Computed values

## Bi3.571Sb0.429GeTe7 [P-3m1], random alloy
hybrid DFT (HSE06) results
calculated bandgap: 0.91 eV

## theta-aluminum oxide, V(O)-F(O) pair
DFT (r2SCAN) results
remark: at or just beyond a band edge in HSE06
double acceptor level (−1/−2) above Ev: 6.05 eV

## monoclinic CsK2In3Cl6 [C2/m]
r2SCAN+rVV10 results
number of electrons in occupied 5p states per Cs atom: 5.9
Cs 5p-band center vs. VBM (occupied states): -7.83 eV
number of electrons in occupied 3p states per K atom: 6.0
K 3p-band center vs. VBM (occupied states): -12.96 eV
number of electrons in occupied 5s states per In atom: 1.9
In 5s-band center vs. VBM (occupied states): -2.44 eV

## Zr2N2Se [P63/mmc]
phonons at Γ and the response to a field (r2SCAN) results
εs (AMSET input): 22.9
effective POP energy: 59 meV

## trigonal Mn4FeGe3 [P-31m]
DFT (r2SCAN) results
formation enthalpy: -0.18 eV atom⁻¹

## tetragonal Ti5Si2P [I4/mcm]
DFT (r2SCAN) results
400–700 nm absorption cross section per volume of a sphere in water in the small-particle limit: 15 μm²/μm³
700–1350 nm absorption cross section per volume of a sphere in water in the small-particle limit: 6.0 μm²/μm³

## orthorhombic Li2Ag2TiS4 [C222]
hybrid DFT (HSE06) results
cell volume per atom: 25.4 A^3/atom

## tetragonal Hf5Si4 [P41212]
DFT (r2SCAN) results
single-axis rms displacement u_rms (Hf, 298 K): 0.060 Å
single-axis rms displacement u_rms (Si, 298 K): 0.067 Å

## triclinic FeAsO4 (ferric arsenate) [P-1], at T = 600 K
r2SCAN+U results
median speed of the phonons responsible for heat conduction along the easiest heat-flow direction: 2.2 km s⁻¹
κ-weighted median phonon lifetime for transport along the most conductive direction: 6.2 ps

## cryolite-type Na3ScCl6
DFT (r2SCAN) results
elastic tensor component C44: 12.4 GPa
elastic tensor component C55: 9.1 GPa
elastic tensor component C66: 15.8 GPa
elastic tensor component C15: -1.3 GPa
elastic tensor component C25: -1.7 GPa
elastic tensor component C35: 4.4 GPa

## tetragonal BaZn2GaSi [I4mm]
DFT (r2SCAN) results
Ba 5d projected DOS at the Fermi level (states/eV per Ba atom): 0.39
Zn 3d projected DOS at the Fermi level (states/eV per Zn atom): 0.013
Ga 4s projected DOS at the Fermi level (states/eV per Ga atom): 0.024
Ga 4p projected DOS at the Fermi level (states/eV per Ga atom): 0.53
Si 3p projected DOS at the Fermi level (states/eV per Si atom): 0.33

## YNi3P2 [C2/m]
DFT (r2SCAN) results
bulk modulus: 170 GPa

## monoclinic Sr3Se2I2 [C2/m]
r2SCAN+rVV10 results
Vzz at the Se nucleus: -1.10 ×10²¹ V/m²
asymmetry parameter of the electric field gradient at Se: 0.22
Vzz at the I nucleus: 7.61 ×10²¹ V/m²
asymmetry parameter of the electric field gradient at I: 0.66
magnitude of the I quadrupole coupling constant: 127 MHz
highest ν_NQR(I): 35.4 MHz

## β-barium hexafluorozirconate, Zr(Ba), optimal growth conditions for forming the defect
r2SCAN with HSE06 band edges results
E_form at the VBM (q = +3): -12.17 eV
E_form at the VBM (q = +2): -11.59 eV
E_form at the VBM (q = +1): -5.12 eV
E_form at the VBM (q = 0): 2.11 eV

## orthorhombic La2SnS5 [Pbam], S(Sn), optimal growth conditions for forming the defect
r2SCAN with HSE06 band edges results
remark: further charges may be stable
E_form (EF at midgap): 2.10 eV

## monoclinic Cs3Rb2BaBr6 [C2/m]
r2SCAN+rVV10 results
Ba 5d projected DOS at the Fermi level (states/eV per Ba atom): 1.93
Br 4p projected DOS at the Fermi level (states/eV per Br atom): 0.021